{"compound": "YCuSnSe3", "space_group": "P2_1/m, no. 11", "method": "r²SCAN shifted to the HSE06 gap", "refractive index at 589 nm nearly normal to the bc plane": 3.34, "refractive index n along [010] at λ = 589 nm": 3.71, "refractive index at 3° from [001] at a wavelength of 589 nm": 3.94}
{"compound": "CaV3O8", "space_group": "P2_1/m, no. 11", "method": "DFT-r2SCAN", "magnetic moment per atom [μ_B/atom]": 0.00}
{"compound": "Mg2Pd5Sn", "space_group": "Pbam, no. 55", "system": "(100) facet", "method": "DFT-r2SCAN", "work function φ [eV]": 4.22}
{"compound": "ScNi5Al4", "space_group": "P4/mmm", "method": "DFT-r2SCAN", "enthalpy of formation [eV/atom]": -0.63}
{"compound": "Cs2Sr2NpS6", "space_group": "C2/m, no. 12", "method": "r²SCAN+rVV10", "centre of gravity of the occupied S 3p states with respect to the top of the valence band [eV]": -1.29}
{"compound": "melt-quenched amorphous Hf11.7Zr9Mg8.6Al8.3O62.4", "method": "r²SCAN+rVV10", "remark": "a learned potential made the glass", "k_min(300 K) in the Cahill-Pohl model [W m⁻¹ K⁻¹]": 1.1, "Cahill–Pohl κ_min in the high-temperature limit [W m⁻¹ K⁻¹]": 1.2, "longitudinal sound speed cL [km/s]": 5.67, "vT [km/s]": 2.97}
{"compound": "Ta2RuFe3", "space_group": "P63/mmc", "system": "(10-10) surface, 4.1 Å film", "method": "DFT-HSE06", "magnetic moment per atom [μ_B/atom]": 1.38}
{"compound": "uzonite (As4S5)", "method": "r²SCAN+rVV10", "elastic stiffness C46 [GPa]": 0.9}
{"compound": "Sr3Au4In4", "space_group": "Immm, no. 71", "method": "DFT-r2SCAN", "elastic stiffness C11 [GPa]": 94.8, "elastic stiffness C12 [GPa]": 55.0, "elastic stiffness C13 [GPa]": 35.9, "elastic stiffness C22 [GPa]": 81.7, "elastic stiffness C23 [GPa]": 41.1, "elastic stiffness C33 [GPa]": 102}
{"compound": "Rb5AsS4Cl2", "space_group": "Amm2", "method": "r²SCAN+rVV10", "energy above the convex hull [meV/atom]": 67, "cohesive energy [eV/atom]": 3.25, "D_calc [g/cm3]": 2.86}
{"compound": "Ti3Mo", "space_group": "Cmcm", "method": "DFT-r2SCAN", "magnetic moment per atom [μ_B/atom]": 0.00}
{"compound": "C16H16N4O4", "space_group": "P-1", "method": "r²SCAN+rVV10", "electron band mass [m₀]": 3.50}
{"compound": "Eu(SO4)Cl", "space_group": "P2_1/c, no. 14", "method": "DFT-r2SCAN", "5d-projected local density of states at the Fermi level per eV per europium atom": 0.017, "4f-projected local density of states at the Fermi level per eV per europium atom": 2.26, "3p-projected local density of states at the Fermi level per eV per sulfur atom": 0.002, "3p-projected local density of states at the Fermi level per eV per chlorine atom": 0.49, "2p-projected local density of states at the Fermi level per eV per oxygen atom": 0.053}
{"compound": "CaMgGe", "space_group": "Pnma, no. 62", "system": "lithium-for-magnesium substitution (Li_Mg), at the allowed chemical potentials that minimize its formation energy", "method": "r²SCAN with HSE06 band edges", "remark": "Its formation energy is below zero at every Fermi level, so either the crystal takes up this defect in bulk, or a competing phase that would limit it isn't listed", "ΔEf(q = 0) with the Fermi energy at the VBM [eV]": -0.17, "ΔEf(q = -1) with the Fermi energy at the VBM [eV]": -0.17}
{"compound": "NASICON-type BaTi4(PO4)6", "system": "absolute temperature 300 K", "method": "DFT-r2SCAN", "median free path ℓ of the phonons that carry heat [nm]": 3.4, "median speed of heat-carrying phonons [km/s]": 2.4, "τ_median of heat-conducting phonons [ps]": 1.6}
{"compound": "PmCuPBr", "space_group": "R-3m, no. 166", "method": "r²SCAN+rVV10", "remark": "4f levels left out", "energy above the convex hull [meV/atom]": 3, "D_calc [g/cm3]": 5.80}